First-principles data

trigonal Mg3Cu2ZnSi2 (P3m1) / HISS+SOC / calculated band gap 0.00 eV
cubic Sc12Co6Ag (Im-3) / r2SCAN / Drude plasma frequency 1.67 eV / rms band velocity at the Fermi level 1.63 ×10⁵ m/s / interconnect figure of merit ρλ 34.8 ×10⁻¹⁶ Ω m² / current spin polarisation P -9 %
Sc3FeSi3 (C2/m) / r2SCAN / largest spin magnetic moment in an atom-centered sphere 1.72 μ_B
rhombohedral CuInSn2O6 (R3), -1% axial strain in the [11-20] direction / r2SCAN (remark: doubtful: the average over energy may be far from the value at the Fermi level itself, and can even change the other way) / D(E) averaged from about 0.2 eV below to about 0.2 eV above E_F 0.683 states/eV per atom
Sr2Ru2Ge2N (C2/m) / r2SCAN / density of states at the Fermi level 0.40 per eV per atom
monoclinic TaNb4C4N (C2/m) / r²SCAN with the coupling to phonons / r2SCAN Sommerfeld coefficient 17.52 mJ/(mol K²)
monoclinic MgCd3S3Se (Cm) / PBEsol / transverse elastic wave velocity in the polycrystal 1.948 km/s / θ_D from the mean sound velocity 223.5 K
Ti2V3N5 (P-6m2) / HSE06 / calculated band gap 0.00 eV
trigonal Ba3In2NpO9 (P-3m1) / HSE06 / calculated min. direct gap 3.31 eV
trigonal LiVSeS (P-3m1) / r2SCAN / m_e* (∥ ab) 1.6 m0
CdAl4Sb4S (R3m) / r²SCAN+rVV10 and r²SCAN / Fröhlich coupling constant α for electrons 0.191 / electron polaron binding energy 6.0 meV / polaron-renormalized electron effective mass 0.19 m0 / hole Fröhlich parameter α_h 0.324 / hole polaron binding energy 10 meV / hole-polaron mass m_pol 0.59 m0
MoCrGaC (P-6m2) / r2SCAN / average imaginary part of the interband relative permittivity (800–2500 nm) 35
Heusler Ni2ZnGe / r2SCAN / Drude plasma frequency 7.0 eV / RMS Fermi speed 0.71 ×10⁶ m/s / Fermi-level density of states g(E_F) summed over spin 0.44 per eV per atom / λ 0.61 / electron–phonon transport coupling constant λ_tr 0.75 / phonon energy at which the cumulative transport electron-phonon coupling reaches half its total 9.9 meV
rhombohedral Pt3Se4 (R-3m), neutral C interstitial (C_i), 28-atom supercell, Se-rich conditions / r²SCAN+rVV10 / formation energy E_f 4.12 eV
hexagonal ZrOsP (P-62m) / r2SCAN / principal EFG component V_zz at the Zr site -5.17 ×10²¹ V/m² / asymmetry parameter of the electric field gradient at Zr 0.72 / magnitude of the Zr quadrupole coupling constant 22.0 MHz / highest Zr NQR frequency 6.10 MHz
tetragonal W2CoIr9 (P4/mmm) / r²SCAN + spin-orbit coupling / orbital moment μ_L of Co for spins parallel to the a axis 0.106 μ_B / Co orbital moment for magnetization along the b axis 0.094 μ_B
orthorhombic Ta3V2W3 (Immm) / r2SCAN / bulk modulus (K) 219 GPa
tetragonal NbS2 (P42/mnm), at p = 2.5 GPa / r2SCAN / frequency of the lowest Γ-point optical mode (negative values denote imaginary frequencies) 29.13 cm-1
Y10Sn3Sb3 (P-62m) / r2SCAN / C11 140 GPa / C12 51.2 GPa / C13 31.4 GPa / C33 112 GPa / C44 43.5 GPa
amorphous Si0.62Al0.38O0.72N0.72 / r²SCAN+rVV10 (remark: a learned potential made the glass) / optical relative permittivity ε_opt 3.33 / static relative permittivity 8.19
tetragonal Mg2Ir (I4/mcm) / r2SCAN / enthalpy of formation -0.34 eV atom⁻¹
tetragonal Ni8Al2Si (I4/mmm) / r2SCAN / bulk elastic modulus 198 GPa
monoclinic LuSc3C2Cl4 (Pm) / r²SCAN+D3(BJ) / calculated density 4.279 g/cm³ / average nearest-neighbor distance ⟨d_NN⟩ 2.445 angstrom / cell parameter a 5.999 angstrom / length of lattice vector b 3.465 angstrom / cell length c 9.105 angstrom / β angle of the conventional unit cell 102.7 deg
chalcopyrite MgGeAs2 / HSE12s / calculated largest energy gap near the Fermi level 1.583 eV / calculated E_LUMO − E_HOMO 1.583 eV
tetragonal Cs2TeO4 (I4/mmm) / HSE06 / bulk elastic modulus 26 GPa
hexagonal MoTe2(0001) with a Rb2HgO2(101) overlayer / r²SCAN+rVV10 / work of separation 0.225 J/m2 / shortest nearest-neighbor distance across the interface 3.50 angstrom / interface dipole (ID) -1.07 eV
rhombohedral Ti2AgC (R-3m) / r2SCAN / magnetization M 0.15 μ_B/atom
La3RhAg (Cmcm) / r2SCAN / (ρλ)_max (worst transport axis) 26.0 ×10⁻¹⁶ Ω m²
hexagonal Y3CuGeSe7 (P63), Cr substituting for Cu (Cr_Cu), in the growth limit that most favours this defect / r²SCAN with HSE06 band edges (remark: further charges may be stable) / defect formation energy at mid-gap 1.20 eV
monoclinic LaYFe2Ge4 (Pm) / r2SCAN / (ρλ)_max (worst transport axis) 39.5 ×10⁻¹⁶ Ω m²
orthorhombic Nb5Pd (Cmmm), (010) in-plane biaxial strain of -2% / HSE06 / mean atomic volume 16.9 Å³/atom
In0.1875Al0.3125Ga0.5As/In0.0625Al0.9375As0.5625P0.4375 heterojunction, pseudomorphic on GaAs(001) / HSE06 + spin-orbit coupling / ΔE_c (second layer relative to the first layer) -0.183 eV / ΔE_v (first layer relative to the second layer) 0.583 eV / calculated bandgap of the first layer 1.550 eV / calculated bandgap of the second layer 1.950 eV